Calculated properties

formula & symmetry & measured & functional & result \\
\hline
Tl$_{2}$MgCr$_{3}$F$_{12}$ & No. 166 & - & r²SCAN+U & distance to the convex hull 9 meV atom⁻¹; density of states at the Fermi level 0.24 per eV per atom; bare electronic specific heat coefficient γ 10.3 mJ/(mol K²); mass per unit volume 4.88 g/cm³; ΔH$_{f}$ (incl. SOC) -2.878 eV atom⁻¹ \\
Hf$_{4}$CoRu$_{3}$ & No. 47 & - & r²SCAN & distance to the convex hull 22 meV atom⁻¹; cohesive energy per atom 6.86 eV atom⁻¹; density of states at the Fermi level 0.36 per eV per atom; bare electronic specific heat coefficient γ 6.80 mJ/(mol K²); mass per unit volume 13.41 g/cm³; ΔH$_{f}$ (incl. SOC) -0.739 eV atom⁻¹ \\
Li3Ba2HgSb4 & P-4m2 & - & r²SCAN+rVV10 & distance to the convex hull 0.0 meV atom⁻¹; cohesive energy per atom 3.01 eV atom⁻¹; density of states at the Fermi level 0.08 per eV per atom; bare electronic specific heat coefficient γ 1.9 mJ/(mol K²); mass per unit volume 6.13 g/cm³; ΔH$_{f}$ (incl. SOC) -0.896 eV atom⁻¹ \\
Mg$_{3}$In$_{2}$ & No. 166 & - & r²SCAN & distance to the convex hull 53 meV atom⁻¹; cohesive energy per atom 2.07 eV atom⁻¹; density of states at the Fermi level 0.37 per eV per atom; bare electronic specific heat coefficient γ 4.40 mJ/(mol K²); mass per unit volume 4.32 g/cm³ \\
AgZn$_{3}$Al$_{2}$ & No. 26 & - & r²SCAN & distance to the convex hull 65 meV atom⁻¹; cohesive energy per atom 2.37 eV atom⁻¹; density of states at the Fermi level 0.29 per eV per atom; bare electronic specific heat coefficient γ 4.14 mJ/(mol K²); mass per unit volume 6.41 g/cm³ \\
SrAuSi & No. 187 & - & r²SCAN & distance to the convex hull 20 meV atom⁻¹; cohesive energy per atom 4.00 eV atom⁻¹; density of states at the Fermi level 0.50 per eV per atom; bare electronic specific heat coefficient γ 3.54 mJ/(mol K²); mass per unit volume 7.06 g/cm³; ΔH$_{f}$ (incl. SOC) -0.730 eV atom⁻¹ \\
PbYb$_{2}$Se$_{4}$ & No. 62 & density = 7.776 g/cm³ (orthorhombic, calculated from X-ray cell) & r²SCAN+rVV10 & distance to the convex hull 70 meV atom⁻¹; cohesive energy per atom 4.13 eV atom⁻¹; density of states at the Fermi level 0.70 per eV per atom; bare electronic specific heat coefficient γ 11.48 mJ/(mol K²); mass per unit volume 7.71 g/cm³; ΔH$_{f}$ (incl. SOC) -1.494 eV atom⁻¹ \\
V$_{5}$Mo$_{4}$Fe & No. 123 & - & r²SCAN & distance to the convex hull 17 meV atom⁻¹; cohesive energy per atom 5.16 eV atom⁻¹; density of states at the Fermi level 0.55 per eV per atom; bare electronic specific heat coefficient γ 13.0 mJ/(mol K²); mass per unit volume 8.23 g/cm³ \\
Y$_{10}$Si$_{6}$B & No. 162 & - & r²SCAN & distance to the convex hull 65 meV atom⁻¹; cohesive energy per atom 5.15 eV atom⁻¹; density of states at the Fermi level 0.44 per eV per atom; bare electronic specific heat coefficient γ 17.7 mJ/(mol K²); mass per unit volume 4.38 g/cm³ \\
Ca2Au5Ga3 & Cmc21 & - & r²SCAN & distance to the convex hull 45 meV atom⁻¹; cohesive energy per atom 3.54 eV atom⁻¹; density of states at the Fermi level 0.35 per eV per atom; bare electronic specific heat coefficient γ 8.3 mJ/(mol K²); mass per unit volume 10.72 g/cm³; ΔH$_{f}$ (incl. SOC) -0.575 eV atom⁻¹ \\
NbNiRh2 & P4/mmm & - & r²SCAN & distance to the convex hull 2 meV atom⁻¹; cohesive energy per atom 5.97 eV atom⁻¹; density of states at the Fermi level 0.40 per eV per atom; bare electronic specific heat coefficient γ 3.80 mJ/(mol K²); mass per unit volume 10.79 g/cm³ \\
Ni$_{9}$IrZn$_{2}$ & No. 123 & - & r²SCAN & distance to the convex hull 12 meV atom⁻¹; cohesive energy per atom 4.40 eV atom⁻¹; density of states at the Fermi level 0.78 per eV per atom; bare electronic specific heat coefficient γ 22.0 mJ/(mol K²); mass per unit volume 10.51 g/cm³; ΔH$_{f}$ (incl. SOC) -0.079 eV atom⁻¹ \\